First-principles data

When ScSr2VO6 [P4/mmm] is calculated with PBE, the cell volume (Z = 1) is 126.4 Å³.

When NaCl-type calcium monotelluride is calculated with PBEsol, the cell volume is 250.0 Å³ and the number of formula units Z is 4.

We ran r2SCAN on KRh2ZnP [P4/nmm] and found that its cell volume is 222.6 Å³, its number of atoms in the cell is 10 and its volume per atom is 22.26 Å³.

When Ir3NiSi2 [P-4m2] is calculated with MACE-MPA-0 (machine-learned potential), the cell volume is 86.85 Å³ and the number of formula units Z is 1.

We ran LDA on In2AlAs2Sb [Imm2] and found that its cell volume is 335.7 Å³ and its number of atoms in the cell is 12.

We ran PBEsol on thallium metaniobate [P4mm] and found that its cell volume is 78.70 Å³ and its number of atoms in the cell is 5.

When rhombohedral antimony(III) iodide is calculated with optB88-vdW, the cell volume (hexagonal axes) is 1003 Å³ and the number of formula units Z is 6.

When Ta3Si4 [I4/mmm] is calculated with HSE06, the cell volume (14 atoms) is 211.6 Å³.